Calculated properties

| formula | space group | method | result | experiment |
|---|---|---|---|---|
| SrPb2S3 | P-3m1, no. 164 | PBEsol | softest optical mode frequency at q = 0 (negative if unstable) 45.14 1/cm; directionally averaged linear coefficient of thermal expansion (CTE) at 300 K 16.97 ppm/K; linear thermal expansion coefficient perpendicular to the c axis at 300 K 18.74 ppm/K; αc at 300 K 13.44 ppm/K; thermodynamic Grüneisen parameter γth at 300 K 1.936; heat capacity at constant pressure (300 K) 148.20 J/(mol K) | - |
| PtNi2Co | P4/mmm, no. 123 | r2SCAN | convex hull distance ΔE_hull 14 meV per atom; cohesive energy (E_coh) 5.02 eV atom⁻¹; N(EF) 0.90 per eV per atom; γ_band 8.52 mJ/(mol K²); mass density 12.84 g cm⁻³; spin-orbit-corrected formation energy per atom -0.087 eV atom⁻¹ | - |
| Ti7Zn3 | C2/m | r2SCAN | convex hull distance ΔE_hull 38 meV per atom; cohesive energy (E_coh) 3.84 eV atom⁻¹; N(EF) 0.70 per eV per atom; γ_band 16.5 mJ/(mol K²); mass density 5.48 g cm⁻³ | - |
| Ir5In2B4 | Cm | r2SCAN | convex hull distance ΔE_hull 70 meV per atom; cohesive energy (E_coh) 6.13 eV atom⁻¹; N(EF) 0.27 per eV per atom; γ_band 6.9 mJ/(mol K²); mass density 13.92 g cm⁻³; spin-orbit-corrected formation energy per atom -0.181 eV atom⁻¹ | - |
| Ir5MoTa4 | P4/mmm, no. 123 | r2SCAN | convex hull distance ΔE_hull 52 meV per atom; cohesive energy (E_coh) 7.88 eV atom⁻¹; N(EF) 0.70 per eV per atom; γ_band 16.4 mJ/(mol K²); mass density 18.95 g cm⁻³; spin-orbit-corrected formation energy per atom -0.576 eV atom⁻¹ | - |
| ε-dititanium nitride (Ti2N) | - | PBEsol+DMFT | Sommerfeld coefficient 4.383 mJ/(mol K²) | - |
| IrScCaO6 | P-31c, no. 163 | r2SCAN | convex hull distance ΔE_hull 92 meV per atom; cohesive energy (E_coh) 5.44 eV atom⁻¹; N(EF) 0.45 per eV per atom; γ_band 9.54 mJ/(mol K²); mass density 5.28 g cm⁻³; spin-orbit-corrected formation energy per atom -2.091 eV atom⁻¹ | - |
| MnSiO3 | Pbcn | r²SCAN+U | vib. entropy (50 K) 5.5 J/(mol K); vib. entropy (100 K) 21.0 J/(mol K); vib. entropy (200 K) 56.0 J/(mol K); vib. entropy (298 K) 86.5 J/(mol K); vib. entropy (600 K) 155.5 J/(mol K); vib. entropy (1000 K) 214.5 J/(mol K) | MnSiO3 (P-1): standard entropy 102.5 J/(mol K) (298 K) |